r2SCAN+U shifted to the HSE06 gap run on Ra2YV3O8 in Cmmm finished: refractive index for 589 nm light polarised parallel to the a-axis = 2.30, refractive index along the b axis at 589 nm = 2.29, refractive index n in the crystallographic c direction at λ = 589 nm = 2.34